Compound  Symmetry  Functional  Wire-grid polarization extinction ratio (PER) at 248 nm [dB]  Wire grid polariser transmission at 248 nm [%]
brannerite-type MgV2O6  C2/m  Meep, on r2SCAN+U with the gap of HSE06  34.8  36